Computed values

Calculations on Ag₅AsO₄ [I-4] with r2SCAN meta-GGA yield a density of 7.38 g/cm³, a cohesive energy of 3.31 eV/atom and a states at Fermi level of 0.087 per eV per atom.